Computed values

Nb5Ir4Ga (P4/mmm), 193Ir Mössbauer spectrum by r2SCAN meta-GGA => mean isomer shift against Ir metal 1.10 mm/s